Calculated properties

With HSE06, we obtain for W on Ta's site in Cu6TaNbSe8 (F-43m) (remark: further charges may be stable) a trap level E_t − E_v (+/0) of 1.40 eV and a trap depth E_c − E_t (+/0) of 0.90 eV.
With r2SCAN with HSE06 band edges, we obtain for interstitial O in celestine (SrSO4) (Pnma) a trap level E_t − E_v (2+/+) of 0.58 eV, a trap depth E_c − E_t (2+/+) of 7.51 eV, a trap level E_t − E_v (+/0) of 1.47 eV, a trap depth E_c − E_t (+/0) of 6.62 eV, a trap level E_t − E_v (0/2-) of 3.61 eV and a trap depth E_c − E_t (0/2-) of 4.49 eV.